## LaRu₂AsN (Cmcm)
r2SCAN results
elongation of the equilibrium shape: 1.31
flatness of the equilibrium shape: 1.02
share of the equilibrium shape on its main form of face: 67 %
mean surface energy of the equilibrium shape: 1.233 J/m²
formation energy of a 5 nm particle: -0.591 eV per atom
sphericity of the equilibrium shape: 0.91

## Ca6GaN5 (P63/mcm)
r2SCAN+rVV10 results
elongation of the equilibrium shape: 1
flatness of the equilibrium shape: 1.135
mean surface energy of the equilibrium shape: 0.97 J/m²
formation energy of a 5 nm particle: -0.883 eV per atom
sphericity of the equilibrium shape: 0.90

## Sc2ZnN (Cmcm)
r2SCAN results
elongation of the equilibrium shape: 1.11
flatness of the equilibrium shape: 1.019
share of the equilibrium shape on its main form of face: 48 %
mean surface energy of the equilibrium shape: 1.46 J/m²
formation energy of a 5 nm particle: -1.054 eV per atom
sphericity of the equilibrium shape: 0.90